Simulation summary

According to r2SCAN+U, ScFe2F9 (P-3m1, no. 164) has a net magnetic moment of 0.00 μB/formula unit.

At the r2SCAN+rVV10 level, V3WTe7Se (R3m) (remark: the magnetic order is undecided) shows a magnetic moment per formula unit of 1.00 μB.

According to PBE+U, BaSrMn2O6 (P63/mmc) has a magnetic moment per formula unit of 0.00 μB.

According to r²SCAN, InAg2BS4 (I-4, no. 82) has a total spin moment of 0.00 μB/formula unit.

At the r2SCAN+rVV10 level, Mn2CoS3 (I-42d, no. 122) shows a net moment of 2.00 μB per formula unit.

According to r²SCAN, Sn2GaZnBa (I4mm, no. 107) has a net magnetic moment of 0.00 μB per formula unit.

At the r²SCAN level, BiBa2O4 (I4/mmm, no. 139) shows a total spin moment of 0.00 μB/formula unit.

At the r²SCAN level, U2NaN3 (P63/mmc, no. 194) shows a magnetic moment of 0.00 μB per formula unit.

At the HSEsol level, SnLa2Te3 (P42/nmc, no. 137) shows a total magnetic moment per formula unit of 0.00 μB.

At the r²SCAN level, Sr2LiSi3 (Fddd, no. 70) shows a total spin moment of 0.00 μB per formula unit.

According to r2SCAN+rVV10, CaLi2SiTe4 (I-42m, no. 121) has a total spin moment per formula unit of 0.00 μB.

According to r2SCAN+rVV10, CsSrBiCl6 (P312) has a magnetic moment of 0.00 μB/formula unit.